Simulation summary

compound & space group & functional & volume [Å³/atom] \\
\hline
ZnNi2In & P4/mmm & r²SCAN & 13 \\